First-principles data

With r²SCAN, we obtain for tetragonal ZrPdPtZn [I$\bar{4}$m2] an absolute value of the nuclear quadrupole coupling constant of palladium of 35.0 MHz, a maximum palladium nuclear quadrupole resonance (NQR) frequency of 10.5 MHz, an electric field gradient (EFG) V$_{zz}$ at zinc nuclei of 0.13 ×10²¹ V/m², an asymmetry parameter η of the Zn EFG tensor of 0.00, an absolute value of the nuclear quadrupole coupling constant of zinc of 0.371 MHz and a maximum zinc nuclear quadrupole resonance (NQR) frequency of 0.111 MHz.
Calculations on tetragonal TiCuSn$_{4}$ [P4/mcc] with r²SCAN yield an absolute value of the nuclear quadrupole coupling constant of copper of 4.88 MHz, a maximum copper nuclear quadrupole resonance (NQR) frequency of 2.44 MHz, an electric field gradient (EFG) V$_{zz}$ at tin nuclei of -17.7 ×10²¹ V/m² and an asymmetry parameter η of the Sn EFG tensor of 0.28.
With r²SCAN, we obtain for hexagonal Y$_{3}$Rh$_{9}$Sn$_{3}$As$_{2}$ [P$\bar{6}$2m] an absolute value of the nuclear quadrupole coupling constant of arsenic of 19.9 MHz and a maximum arsenic nuclear quadrupole resonance (NQR) frequency of 9.94 MHz.
With r2SCAN+rVV10, we obtain for rhombohedral CdZnAsI [R3m] an absolute value of the nuclear quadrupole coupling constant of iodine of 6.44 MHz and a maximum iodine nuclear quadrupole resonance (NQR) frequency of 1.93 MHz.
With r²SCAN, we obtain for tetragonal NiPdCuSn [I$\bar{4}$m2] an absolute value of the nuclear quadrupole coupling constant of palladium of 61.7 MHz, a maximum palladium nuclear quadrupole resonance (NQR) frequency of 18.5 MHz, an electric field gradient (EFG) V$_{zz}$ at copper nuclei of -3.10 ×10²¹ V/m², an asymmetry parameter η of the Cu EFG tensor of 0.00, an absolute value of the nuclear quadrupole coupling constant of copper of 16.5 MHz and a maximum copper nuclear quadrupole resonance (NQR) frequency of 8.23 MHz.
With r2SCAN+U, we obtain for the magnesium manganese tungsten oxide Mg₂MnWO₆ [P2₁/c] an absolute value of the nuclear quadrupole coupling constant of manganese of 57.5 MHz, a maximum manganese nuclear quadrupole resonance (NQR) frequency of 15.6 MHz, an electric field gradient (EFG) V$_{zz}$ at tungsten nuclei of -9.30 ×10²¹ V/m² and an asymmetry parameter η of the W EFG tensor of 0.50.
Calculations on RbCaUCl6 [P-31c] with r2SCAN+U yield an absolute value of the nuclear quadrupole coupling constant of calcium of 0.190 MHz, a maximum calcium nuclear quadrupole resonance (NQR) frequency of 0.041 MHz, an electric field gradient (EFG) V$_{zz}$ at chlorine nuclei of -2.96 ×10²¹ V/m², an asymmetry parameter η of the Cl EFG tensor of 0.48, an absolute value of the nuclear quadrupole coupling constant of chlorine of 5.86 MHz and a maximum chlorine nuclear quadrupole resonance (NQR) frequency of 3.04 MHz.
Calculations on Nb3I7Cl [P3m1] with r2SCAN+rVV10 yield an absolute value of the nuclear quadrupole coupling constant of chlorine of 1.21 MHz and a maximum chlorine nuclear quadrupole resonance (NQR) frequency of 0.604 MHz.